Calculated properties

compound & space group & functional & result \\
\hline
Pt3Sb & I4/mmm & DFT-r2SCAN & conventional cell volume (16 atoms) 269.6 Å³ \\
Ni3AuInBi & P-6m2 & HISS+SOC & conventional cell volume 96.46 Å³; number of atoms in the cell 6; volume per atom 16.08 Å³ \\
Zr2AuGa & I4/mmm & DFT-r2SCAN & conventional cell volume (8 atoms) 152.9 Å³ \\
Cs2FeCuH6 & P-3m1 & DFT-r2SCAN & conventional cell volume 158.0 Å³; number of atoms in the cell 10 \\